Task: estimate the HSE06 with spin–orbit coupling result for conduction-band electrons in Hg2Ge2As3P (space group C2).
Answer: Seebeck coefficient S at T = 900 K and doping concentration 1e+18 cm⁻³ -47 uV/K and Seebeck coefficient S at T = 900 K and doping concentration 1e+19 cm⁻³ -82 uV/K

Q: What does r²SCAN with spin–orbit coupling give for positive charge carriers (holes) in scheelite-type lanthanum arsenate (remark: The holes are so heavy that they may hop rather than move in bands, which the calculation assumes)?
A: The Seebeck coefficient S at T = 900 K and doping concentration 1e+18 cm⁻³ is 914 uV/K, the Seebeck coefficient S at T = 900 K and doping concentration 1e+19 cm⁻³ is 715 uV/K, the Seebeck coefficient S at T = 900 K and doping concentration 1e+20 cm⁻³ is 517 uV/K and the Seebeck coefficient S at T = 900 K and doping concentration 1e+21 cm⁻³ is 318 uV/K.

Task: estimate the HSE06 with spin–orbit coupling result for conduction-band electrons in ZrGeTe3Se (space group Cmc2_1).
Answer: Seebeck coefficient S at T = 900 K and doping concentration 1e+18 cm⁻³ -404 uV/K, Seebeck coefficient S at T = 900 K and doping concentration 1e+19 cm⁻³ -448 uV/K, Seebeck coefficient S at T = 900 K and doping concentration 1e+20 cm⁻³ -259 uV/K and Seebeck coefficient S at T = 900 K and doping concentration 1e+21 cm⁻³ -89 uV/K

Q: What does HSE06 with spin–orbit coupling give for conduction-band electrons in ZnAlSbTe (space group R3m)?
A: The Seebeck coefficient S at T = 900 K and doping concentration 1e+18 cm⁻³ is -666 uV/K, the Seebeck coefficient S at T = 900 K and doping concentration 1e+19 cm⁻³ is -471 uV/K, the Seebeck coefficient S at T = 900 K and doping concentration 1e+20 cm⁻³ is -290 uV/K and the Seebeck coefficient S at T = 900 K and doping concentration 1e+21 cm⁻³ is -142 uV/K.